Simulation summary

formula	symmetry	system	functional	remark	result
Na2CdPdF6	P21/c	-	DFT-r2SCAN	-	hole effective mass at 22° from [101] 8.7 m₀; hole mass along the b-axis 31 m₀
CeRhAsN	P4/nmm, no. 129	-	DFT-r2SCAN	-	ρ 8.02 g/cm3; E_hull (compound itself excluded from the hull) -107 meV/atom; cohesion energy 5.54 eV/atom; density of states at the Fermi level 0.62 per eV per atom
CuCr5Se8	F-43m	-1.2% biaxial strain in the (001) plane	MACE-MPA-0 (machine-learned potential)	-	strain energy 1.466 meV/atom; direction-averaged in-plane stress σip (positive for tension) -0.936 GPa
Y3Mg2Rh3Zn	Amm2, no. 38	-	DFT-r2SCAN	-	ωp 3.46 eV; square root of the mean-square Fermi velocity 4.35 ×10⁵ m/s; λ × ρ0 19.6 ×10⁻¹⁶ Ω m²; lowest Drude plasma frequency 3.28 eV; largest principal plasma frequency 3.58 eV; ρ × λ (best axis) 17.5 ×10⁻¹⁶ Ω m²
Na3TlF6	R-3, no. 148	-	r2SCAN shifted to the HSE06 gap	-	refractive index in the long-wavelength limit 1.43; ε∞ 2.05; real part of the complex refractive index at 589 nm 1.45; birefringence in the long-wavelength limit 0.034; double refraction for 589 nm light 0.036; constringence 50
CaY2Rh9	R-3m	-	DFT-r2SCAN	-	interband ε2 at 0.5 eV 99; interband ε2 at 0.75 eV 71; interband ε2 at 1 eV 55; interband ε2 at 1.25 eV 47; interband ε2 at 1.5 eV 40; interband ε2 at 2 eV 27
Ba2Hf3O8	C2/m, no. 12	fluorine-on-oxygen substitution (FO), 8j site at (0.09, 0.22, 0.89)	r2SCAN with HSE06 band edges	-	PL band width W(300 K) for hole capture by the 0 state 0.70 eV
MnRu5Ga6	Immm	-	DFT-r2SCAN	-	ρλ figure of merit along the worst transport axis 31.1 ×10⁻¹⁶ Ω m²
Cr3Ir	Pm-3n	-	r2SCAN-L	-	DOS within ~0.4 eV of EF 1.418 states/eV per atom
Ti5Co4Al	P4/mmm, no. 123	(110) biaxial strain, ε∥ = -3%, ε⊥ = 0	DFT-r2SCAN	doubtful	net magnetic moment μ 0.42 μB per atom
amorphous Ge31Sb11S58	-	-	r2SCAN+rVV10	a learned potential made the glass	constant-volume specific heat (harmonic approximation, 500 K) 0.440 J/g·K; constant-volume specific heat (harmonic approximation, 600 K) 0.445 J/g·K
AgCd3	P63/mmc, no. 194	-	r2SCAN, from the Fermi surface	-	average plasma frequency ωp 7.94 eV